Computed values

According to r²SCAN+U+rVV10, rhombohedral Fe3Sb7O14Br2 [#146] has a magnetisation with spins free to turn of 0.00 T and a net moment per magnetic atom with spins free to turn of 0.00 μB.
At the r²SCAN+U level, hexagonal Sc3FeNa2O7 [#194] shows a magnetisation with spins free to turn of 0.00 T and a net moment per magnetic atom with spins free to turn of 0.00 μB.